Calculated properties

Formula	Space group	Method	Result
tetragonal Ir2AgAuSn8	No. 139	r2SCAN	volume of the conventional unit cell (24 atoms) 557.9 Å³
trigonal Cd5BeS3Se3	No. 156	PBEsol	volume of the conventional unit cell 296.2 Å³; number of atoms in the cell 12
orthorhombic YZr7	No. 71	PBEsol	volume of the conventional unit cell (Z = 2) 374.4 Å³; volume per atom 23.40 Å³
cubic NaVN2	No. 227	SG4	volume of the conventional unit cell 545.1 Å³; number of formula units Z 8